Computed values

r2SCAN + spin-orbit coupling predicts that monoclinic Ni$_2$RhCu$_2$ (space group C2/m) has a μ$_{orb}$ of Ni (spins ∥ b) of 0.048 μ_B.

r2SCAN + spin-orbit coupling predicts that C16 Zr$_2$Fe has a Zr orbital magnetic moment (spin quantization axis along a) of -0.003 μ_B.

r2SCAN + spin-orbit coupling gives Co2CrGa (space group P4/mmm) an orbital contribution to the Co magnetic moment with spins oriented along the c axis of 0.027 μ_B.

r2SCAN + spin-orbit coupling predicts that tetragonal HfCo$_2$RuB (space group P4/mmm) has a Co orbital magnetic moment (spin quantization axis along a) of 0.034 μ_B.

r2SCAN + spin-orbit coupling predicts that orthorhombic Ni$_3$Pt$_2$ (space group Fdd2) has a Pt orbital magnetic moment (spin quantization axis along a) of 0.094 μ_B and an orbital contribution to the Pt magnetic moment with spins oriented along the c axis of 0.105 μ_B.

r2SCAN + spin-orbit coupling gives monoclinic V$_2$CoGe (space group P2$_1$/m) a μ$_{orb}$ of Co (spins ∥ b) of 0.054 μ_B.

r2SCAN + spin-orbit coupling gives Nb12VAl3 (space group Pmmm) a V orbital magnetic moment (spin quantization axis along a) of -0.030 μ_B and an orbital contribution to the V magnetic moment with spins oriented along the c axis of -0.032 μ_B.

r2SCAN + spin-orbit coupling predicts that tetragonal FeCo$_2$NiN (space group P4/mmm) has an orbital contribution to the Ni magnetic moment with spins oriented along the c axis of 0.055 μ_B, an orbital contribution to the N magnetic moment with spins oriented along the c axis of 0.003 μ_B and a Co orbital magnetic moment (spin quantization axis along a) of 0.057 μ_B.

r2SCAN + spin-orbit coupling predicts that monoclinic CsScCrCl$_6$ (space group C2) has an orbital magnetic moment of chromium with spins along [1 0 −0.62] of -0.030 μ_B.

r2SCAN + spin-orbit coupling gives cubic HfMn$_3$Rh$_4$ (space group Im$\bar{3}$m) a Hf orbital magnetic moment (spin quantization axis along a) of -0.015 μ_B, a Mn orbital magnetic moment (spin quantization axis along a) of 0.010 μ_B and a Rh orbital magnetic moment (spin quantization axis along a) of 0.016 μ_B.

r2SCAN + spin-orbit coupling gives tetragonal FePd$_4$ (space group I4/m) a Pd orbital magnetic moment (spin quantization axis along a) of 0.031 μ_B.

r2SCAN + spin-orbit coupling predicts that tetragonal Fe$_5$Se$_4$ (space group I4/m) has an orbital contribution to the Se magnetic moment with spins oriented along the c axis of 0.000 μ_B and a Se orbital magnetic moment (spin quantization axis along a) of -0.004 μ_B.